Computed values

r²SCAN predicts that ErCoC2 (Amm2) has an ω_max of 1332 cm^-1, a DOS-weighted average phonon frequency ω_av of 406 cm^-1, a Debye temperature from the first moment of the phonon density of states of 778 K, a largest frequency gap in the phonon band structure of 650 cm^-1, an energy of zero-point lattice vibrations of 75.4 meV/atom and a c_V(298 K) of 0.292 J/g·K.
r²SCAN predicts that Ho2Ni2In(110) (Cmmm) (top layer Ho, then Ni) has a tensile surface stress τ averaged over in-plane directions of 1.5 N/m.
r²SCAN predicts that VS (Cmcm) has a principal component of the electric field gradient at the vanadium site of -1.24 ×10²¹ V/m², an electric field gradient asymmetry η at the vanadium nucleus of 0.22, a modulus of the vanadium nuclear quadrupole coupling e²Qq/h of 1.55 MHz, a highest nuclear quadrupole resonance frequency of vanadium of 0.331 MHz, a principal component of the electric field gradient at the sulfur site of 0.71 ×10²¹ V/m² and an electric field gradient asymmetry η at the sulfur nucleus of 0.70.
HSE06 gives O vacancy in TiSn7O16 (Immm) (site 8l at 0 0.19 0.12) (remark: further charges may be stable) a trap level E_t − E_v (+2/0) of 2.60 eV and a trap depth E_c − E_t (+2/0) of 0.79 eV.
HSE06 predicts that Hf4AgGaN2 (P-6m2) has an electronic DOS in a window of about ±0.2 eV centered on the Fermi energy of 0.314 states/eV per atom.
r2SCAN+U gives FeF5 (I4/m) a volume of 13.0 Å³ per atom.
r²SCAN gives ScRh2B2 (I4/mmm) a volume of 11.9 Å³ per atom.
r2SCAN+rVV10 with HSE06 band edges gives a trigonal hafnium diselenide (0001)/orthorhombic strontium carbonate (100) heterostructure a valence band offset of HfSe2 with respect to SrCO3 of 1.25 eV and a conduction band offset of HfSe2 with respect to SrCO3 of -4.15 eV.
r2SCAN+rVV10 gives Y2MgSe (R-3m) a spectral reflectance R(λ) at 450 nm of 46 %, a spectral reflectance R(λ) at 550 nm of 47 %, a spectral reflectance R(λ) at 633 nm of 49 % and a spectral reflectance R(λ) at 650 nm of 47 %.
PET-MAD-S 1.6 (machine-learned potential) gives NbWGeC3 (P3m1) a formation energy from the elements of 0.35 eV/atom.
r²SCAN gives ScMgCu4Sn2 (P4/mmm) a D(E_F) of 0.25 per eV per atom.
r²SCAN predicts that FeCo6 (I4/mmm) has a width of the energy range where the principal components of Re ε differ in sign of 0.00 eV and a ⟨ε_2^inter⟩ (800–2500 nm) of 17.